According to r²SCAN+rVV10, ZrSnTe<sub>4</sub> (#36) has a lattice thermal cond. κ<sub>latt</sub> ∥ b (T = 300 K, r2SCAN, Boltzmann eq.) of 0.83 W/mK, a r2SCAN BTE lattice thermal conductivity along c at room temperature of 2.00 W/mK, a MFP below which phonons contribute 50% of κ<sub>lat</sub> at room temperature (r²SCAN, BTE) of 45.9 nm and a r2SCAN BTE 4ph share of heat-carrying phonon scattering at room temperature of 5.3 %.